DFT results

GaSi2Te6 (C2/c) by HSE06 -> calculated E_g 0.00 eV
HgI2 on MoSSe by r2SCAN+rVV10 with HSE06 band edges -> conduction-band offset (HgI2 minus MoSSe) -0.226 eV
CuGePO (R3m) by r2SCAN -> electron effective mass 0.19 mₑ
Hf2FePdP2 (P-4m2) by WC -> calculated minimum direct band gap 1.155 eV
RuFe4Si5 (Pmma), spin-orbit: if heavy by isotropic Eliashberg theory in r2SCAN -> isotropic Eliashberg T_c (r2SCAN, SOC-corrected where applicable) 0.0 K
C7H9BrClNO4 (P-1) by r2SCAN+rVV10 -> valence-band separation E_v1 − E_v2 0.05 eV
Cd4ZnTe5 (R3m) by HSE06 with spin–orbit coupling -> intrinsic carrier density at 900 K 5.1e+15 cm^-3
tetragonal TiMg2O4 by r2SCAN -> largest thickness-shear coupling k² 0.0 %, max. e31,f (clamped film) 0.06 C/m², highest piezoelectric harvester figure of merit 0 GPa